DFT results

Task: estimate the r2SCAN+U result for LaNiO3 (R-3c).
Answer: electrons per atom (filled shells, La 5d) 1.1, band centre from the Fermi level (filled shells, La 5d) -3.20 eV, electrons per atom (filled shells, La 4f) 0.2, band centre from the Fermi level (filled shells, La 4f) -2.33 eV, electrons per atom (filled shells, Ni 3d) 8.0 and band centre from the Fermi level (filled shells, Ni 3d) -3.81 eV

Task: estimate the r2SCAN result for tetragonal V2Ir3Zn (P4/mmm, #123).
Answer: volume 14 Å³ per atom